Calculated properties

TaCrN2 in P-6m2 | DFT (PBE) | volume of the conventional unit cell (Z = 1) 38.93 Å³ | volume per atom 9.733 Å³
Zr2PbC MAX phase | DFT (r2SCAN) | cell volume V 149.4 Å³ | number of atoms in the cell 8